BaSrPtSi (space group R3m, rhombohedral) was studied in r2SCAN+rVV10, where its shear modulus equals 8.1 GPa, its modulus of elasticity in tension equals 21.6 GPa, its transverse contraction ratio equals 0.34, its mass per unit volume equals 5.46 g cm⁻³, its bulk modulus under hydrostatic loading equals 21.0 GPa and its universal anisotropy factor A$_{U}$ equals 8.8.

LaNiB$_{3}$O$_{7}$ (space group Cmme, orthorhombic) was studied in r2SCAN+U, where its shear modulus equals 123 GPa and its modulus of elasticity in tension equals 308 GPa.